CsNa3I4 (Cmmm); r²SCAN+rVV10 shifted to the HSE06 gap; static index of refraction (electronic only): 1.81; ion-clamped dielectric constant: 3.28; optical constant n at 589 nm: 1.86; long-wavelength Δn: 0.011; birefringence at 589 nm: 0.012; Abbe number (ν_d): 24
silver hexathiohypodiphosphate (Imm2, no. 44); HSEsol; lowest zone-center optical phonon frequency (negative if imaginary): 46.33 1/cm